DFT results

DFT-HSE06 run on Ni2SeO in Fmmm finished: unit cell volume (Z = 8) = 445.0 Å³, volume per atom = 13.91 Å³
DFT-PBEsol run on Ta2W2Mo3 in C2/m finished: unit cell volume = 224.3 Å³, number of formula units Z = 2
r2SCAN+rVV10 run on Ba2HOI in P3m1 finished: unit cell volume = 140.4 Å³, number of formula units Z = 1
DFT-r2SCAN run on Ge3As4 in P-43m finished: unit cell volume (Z = 1) = 163.3 Å³
DFT-PBEsol run on Sc2Al2C2Sn in R3m finished: unit cell volume (hexagonal axes, 21 atoms) = 359.2 Å³, volume per atom = 17.11 Å³
DFT-PBEsol run on BaMnAs2O8 in C2/m (remark: not the ground state) finished: unit cell volume = 331.5 Å³, number of atoms in the cell = 24
DFT-PBEsol run on CoNiZrTiO6 in R3 finished: unit cell volume (hexagonal axes, 30 atoms) = 314.5 Å³, volume per atom = 10.48 Å³
r2SCAN+rVV10 run on Li2TlScI6 in R3 finished: unit cell volume (hexagonal axes, Z = 3) = 1052 Å³